Calculated properties

GGA-PBEsol run on IrAg [Cmmm] finished: volume of the unit cell = 61.45 Å³, number of atoms in the cell = 4, volume per atom = 15.36 Å³
PET-MAD-S 1.6 (machine-learned potential) run on Mo₂Si [I4/mmm] finished: volume of the unit cell (Z = 2) = 86.45 Å³
rev-vdW-DF2 run on C₂ClNO [P1̄] finished: volume of the unit cell (10 atoms) = 171.7 Å³, volume per atom = 17.17 Å³
rVV10 run on SrIn₂As₂ [P6₃/mmc] finished: volume of the unit cell (10 atoms) = 297.4 Å³
r2SCAN+U run on NiGeTeO₆ [P4₂nm] finished: volume of the unit cell (Z = 2) = 184.7 Å³, volume per atom = 10.26 Å³
GGA-PBE run on CuInTe₂ [P4/mmm] finished: volume of the unit cell = 104.0 Å³, number of atoms in the cell = 4
SevenNet-0 (machine-learned potential) run on quartz-type BPO₄ finished: volume of the unit cell = 179.3 Å³, number of atoms in the cell = 18
PET-OMat-S (machine-learned potential) run on Co₂PtAl [Pmmm] finished: volume of the unit cell = 51.09 Å³, number of atoms in the cell = 4